Computed values

With r²SCAN, we obtain for TlAg₂AsO₄ [I4̄2m] an electron band mass of 0.60 m_e.
With HSE, we obtain for Ba₂GaSnAs [P2₁/m] (remark: doubtful: the gap is so narrow that the bands may be inverted) an electron band mass of 0.38 m_e.
With r2SCAN+rVV10, we obtain for MgIn₂Se₄ [Fd3̄m] an electron band mass of 0.33 m_e.
With r2SCAN+U, we obtain for SrCoSeO6 [C2] an electron band mass of 9.80 m_e.
Calculations on C10H6S2 [P-1] (at 1 GPa) with rVV10 yield an electron band mass of 1.35 m_e.
Calculations on PdAlCr₄S₈ [I4̄m2] with r²SCAN yield an electron band mass of 7.50 m_e.
With r2SCAN+rVV10, we obtain for CsSmMgCl₆ [P312] an electron band mass of 3.60 m_e.
With HSE06 with spin–orbit coupling, we obtain for Ag₂CdGeTe₂Se₂ [Fmm2] an electron band mass of 0.10 m_e.
With r²SCAN, we obtain for BaNbO₂(AsO₄) [P2₁/c] an electron band mass of 10.00 m_e.
Calculations on Ba₂AlNbO₆ [P4/mmm] with r²SCAN (remark: doubtful) yield an electron band mass of 0.45 m_e.
Calculations on HgTi2Br6 [C2/m] with r2SCAN+U+rVV10 yield an electron band mass of 4.90 m_e.
With r2SCAN+rVV10, we obtain for C₁₉H₁₆N₂O [P1̄] an electron band mass of 9.80 m_e.